Compound	Symmetry	Functional	Result
Pd<sub>4</sub>Ni<sub>3</sub>Ga	I4/mmm, no. 139	MACE-MPA-0 (machine-learned potential)	isotropic shear modulus μ (Hill approximation) 65.13 GPa; Hill-averaged Young's modulus 172.8 GPa; elastic stiffness c11 227.4 GPa; elastic stiffness c12 121.9 GPa; elastic stiffness c13 146.2 GPa; elastic stiffness c33 208.9 GPa
Mn<sub>2</sub>SiGe	P2<sub>1</sub>, no. 4	SevenNet-0 (machine-learned potential)	isotropic shear modulus μ (Hill approximation) 52.26 GPa; Hill-averaged Young's modulus 137.9 GPa; isotropic Poisson ratio (VRH) 0.319; speed of sound (longitudinal, polycrystalline) 5.278 km s⁻¹; transverse elastic wave velocity in the polycrystal 2.722 km s⁻¹; Debye temperature from elastic constants 392.1 K